Simulation summary

Sc2NiAl [P4/mmm] by MS0 → electronic DOS in a window of about ±0.2 eV centered on the Fermi energy 0.543 states/eV per atom, mean Fermi speed 4.000 10⁵ m/s
CoAl2 [Fm-3m] by DFT (r2SCAN) → electronic DOS in a window of about ±0.2 eV centered on the Fermi energy 0.603 states/eV per atom, mean Fermi speed 5.887 10⁵ m/s, arithmetic mean of the Voigt and Reuss shear moduli 55.64 GPa, modulus of elasticity (Hill average) 145.6 GPa, elastic stiffness coefficient c11 207.9 GPa, elastic stiffness coefficient c12 86.46 GPa
SrCaAg2Au2Si4 [C222] by mBEEF → electronic DOS in a window of about ±0.2 eV centered on the Fermi energy 0.263 states/eV per atom
SrPdPb3 [I4mm], with the lattice vectors of SrPdSn3 by hybrid DFT (HSE06) (remark: doubtful) → electronic DOS in a window of about ±0.2 eV centered on the Fermi energy 0.249 states/eV per atom
YNbN2 [Pnma], (010)-oriented surface, 8.1 Å thick layer by DFT (r2SCAN) → electronic DOS in a window of about ±0.2 eV centered on the Fermi energy 0.364 states/eV per atom
Ti2ZrRuN4 [P-6m2] by MS-PBEl → electronic DOS in a window of about ±0.2 eV centered on the Fermi energy 0.756 states/eV per atom
TiSn [P63/mmc], with the lattice vectors of TiGe by MS2 → electronic DOS in a window of about ±0.2 eV centered on the Fermi energy 0.539 states/eV per atom, mean Fermi speed 3.428 10⁵ m/s
Y2IrPd3 [R-3m] by DFT-LDA → electronic DOS in a window of about ±0.2 eV centered on the Fermi energy 0.773 states/eV per atom